{"compound": "Mo₂Sb₂O₁₁", "space_group": "R-3m, no. 166", "system": "valence-band holes", "method": "r²SCAN + spin-orbit coupling", "peak thermoelectric power factor per relaxation time at room temperature [×10¹⁰ W/(m K² s)]": 19, "peak thermoelectric power factor per relaxation time at 600 K [×10¹⁰ W/(m K² s)]": 31, "peak thermoelectric power factor per relaxation time at 900 K [×10¹⁰ W/(m K² s)]": 35}
{"compound": "Ba2CaSnSe4", "space_group": "P2/m", "system": "holes", "method": "HSE06 + spin-orbit coupling", "peak thermoelectric power factor per relaxation time at room temperature [×10¹⁰ W/(m K² s)]": 20, "peak thermoelectric power factor per relaxation time at 600 K [×10¹⁰ W/(m K² s)]": 39, "peak thermoelectric power factor per relaxation time at 900 K [×10¹⁰ W/(m K² s)]": 45}
{"compound": "BaSr₂AlO₄F", "space_group": "I4/mcm, no. 140", "system": "valence-band holes", "method": "HSE06 + spin-orbit coupling", "peak thermoelectric power factor per relaxation time at room temperature [×10¹⁰ W/(m K² s)]": 16, "peak thermoelectric power factor per relaxation time at 600 K [×10¹⁰ W/(m K² s)]": 30, "peak thermoelectric power factor per relaxation time at 900 K [×10¹⁰ W/(m K² s)]": 34}
{"compound": "ordered PtSe₀.₅S₀.₅", "space_group": "P-4m2, no. 115", "system": "mobile electrons", "method": "HSE06 + spin-orbit coupling", "peak τ-scaled power factor σS²/τ at room temperature under the constraint abs(S) ≥ 100 μV K⁻¹ [×10¹⁰ W/(m K² s)]": 11}
{"compound": "ZrRhBi", "space_group": "F-43m, no. 216", "system": "valence-band holes", "method": "r²SCAN + spin-orbit coupling", "remark": "The undoped crystal's own electrons and holes change the coefficient by 10 μV/K or more up to 10¹⁸ per cm³ at 900 K, and the second set's often at heavier doping and lower temperature too. Those values hang on the gap, and on giving electrons and holes the same relaxation time. HSE06 gives these bands a gap of 1.25 eV", "peak thermoelectric power factor per relaxation time at room temperature [×10¹⁰ W/(m K² s)]": 7.9, "peak thermoelectric power factor per relaxation time at 600 K [×10¹⁰ W/(m K² s)]": 29, "peak thermoelectric power factor per relaxation time at 900 K [×10¹⁰ W/(m K² s)]": 61}
{"compound": "skutterudite rhodium triantimonide", "system": "mobile electrons", "method": "r²SCAN + spin-orbit coupling", "remark": "The undoped crystal's own electrons and holes change the coefficient by 10 μV/K or more up to 10¹⁹ per cm³ at 300 K, up to 10²⁰ at 600 K and up to 10²⁰ at 900 K, and the second set's often at heavier doping and lower temperature too. Those values, of which some even have their sign reversed, hang on the gap, and on giving electrons and holes the same relaxation time. HSE06 gives these bands a gap of 0.09 eV", "peak thermoelectric power factor per relaxation time at room temperature [×10¹⁰ W/(m K² s)]": 21, "peak thermoelectric power factor per relaxation time at 600 K [×10¹⁰ W/(m K² s)]": 38, "peak thermoelectric power factor per relaxation time at 900 K [×10¹⁰ W/(m K² s)]": 57}
{"compound": "Cu₂SiO₃", "space_group": "Imm2, no. 44", "system": "valence-band holes", "method": "r²SCAN + spin-orbit coupling", "remark": "The undoped crystal's own electrons and holes change the coefficient by 10 μV/K or more up to 10¹⁸ per cm³ at 600 K and up to 10¹⁹ at 900 K, and the second set's often at heavier doping and lower temperature too. Those values, of which some even have their sign reversed, hang on the gap, and on giving electrons and holes the same relaxation time. r2SCAN usually makes a gap too narrow. HSE06 gives these bands a gap of 2.34 eV; The holes are so heavy that they may hop rather than move in bands, which the calculation assumes", "peak thermoelectric power factor per relaxation time at room temperature [×10¹⁰ W/(m K² s)]": 16, "peak thermoelectric power factor per relaxation time at 600 K [×10¹⁰ W/(m K² s)]": 22, "peak thermoelectric power factor per relaxation time at 900 K [×10¹⁰ W/(m K² s)]": 20}
{"compound": "SrTa₂O₃(PO₄)₂", "space_group": "R-3m, no. 166", "system": "valence-band holes", "method": "HSE06 + spin-orbit coupling", "peak thermoelectric power factor per relaxation time at room temperature [×10¹⁰ W/(m K² s)]": 29, "peak thermoelectric power factor per relaxation time at 600 K [×10¹⁰ W/(m K² s)]": 33, "peak thermoelectric power factor per relaxation time at 900 K [×10¹⁰ W/(m K² s)]": 36}
{"compound": "HoScO3", "space_group": "Pnma", "system": "holes", "method": "r²SCAN + spin-orbit coupling", "peak thermoelectric power factor per relaxation time at room temperature [×10¹⁰ W/(m K² s)]": 8.2, "peak thermoelectric power factor per relaxation time at 600 K [×10¹⁰ W/(m K² s)]": 22, "peak thermoelectric power factor per relaxation time at 900 K [×10¹⁰ W/(m K² s)]": 28}
{"compound": "BaSnS2", "space_group": "P21/c", "system": "electrons", "method": "r²SCAN + spin-orbit coupling", "peak thermoelectric power factor per relaxation time at room temperature [×10¹⁰ W/(m K² s)]": 10, "peak thermoelectric power factor per relaxation time at 600 K [×10¹⁰ W/(m K² s)]": 28, "peak thermoelectric power factor per relaxation time at 900 K [×10¹⁰ W/(m K² s)]": 42}
{"compound": "zinc-blende ZnPo", "system": "valence-band holes", "method": "HSE06 + spin-orbit coupling", "peak τ-scaled power factor σS²/τ at 900 K under the constraint abs(S) ≥ 100 μV K⁻¹ [×10¹⁰ W/(m K² s)]": 20}
{"compound": "Cu₂MgSnTe₄", "space_group": "I-42m, no. 121", "system": "mobile electrons", "method": "HSE06 + spin-orbit coupling", "peak thermoelectric power factor per relaxation time at room temperature [×10¹⁰ W/(m K² s)]": 5.4, "peak thermoelectric power factor per relaxation time at 600 K [×10¹⁰ W/(m K² s)]": 15, "peak thermoelectric power factor per relaxation time at 900 K [×10¹⁰ W/(m K² s)]": 27}
{"compound": "BaAg₂TiF₈", "space_group": "P2/m, no. 10", "system": "mobile electrons", "method": "HSE06 + spin-orbit coupling", "remark": "The electrons are so heavy that they may hop rather than move in bands, which the calculation assumes", "peak thermoelectric power factor per relaxation time at room temperature [×10¹⁰ W/(m K² s)]": 4.8, "peak thermoelectric power factor per relaxation time at 600 K [×10¹⁰ W/(m K² s)]": 5.6, "peak thermoelectric power factor per relaxation time at 900 K [×10¹⁰ W/(m K² s)]": 4.9}
{"compound": "Ge₂As₂Se₅", "space_group": "P-3m1, no. 164", "system": "valence-band holes", "method": "HSE06 + spin-orbit coupling", "peak thermoelectric power factor per relaxation time at room temperature [×10¹⁰ W/(m K² s)]": 19, "peak thermoelectric power factor per relaxation time at 600 K [×10¹⁰ W/(m K² s)]": 50, "peak thermoelectric power factor per relaxation time at 900 K [×10¹⁰ W/(m K² s)]": 73}
{"compound": "Ga4SnSb2Te", "space_group": "I-42m", "system": "holes", "method": "HSE06 + spin-orbit coupling", "peak τ-scaled power factor σS²/τ at room temperature under the constraint abs(S) ≥ 100 μV K⁻¹ [×10¹⁰ W/(m K² s)]": 4.3, "peak τ-scaled power factor σS²/τ at 600 K under the constraint abs(S) ≥ 100 μV K⁻¹ [×10¹⁰ W/(m K² s)]": 14, "peak τ-scaled power factor σS²/τ at 900 K under the constraint abs(S) ≥ 100 μV K⁻¹ [×10¹⁰ W/(m K² s)]": 33}
{"compound": "MgZn₂Te₃", "space_group": "Cc, no. 9", "system": "valence-band holes", "method": "r²SCAN + spin-orbit coupling", "peak thermoelectric power factor per relaxation time at room temperature [×10¹⁰ W/(m K² s)]": 6.4, "peak thermoelectric power factor per relaxation time at 600 K [×10¹⁰ W/(m K² s)]": 18, "peak thermoelectric power factor per relaxation time at 900 K [×10¹⁰ W/(m K² s)]": 32}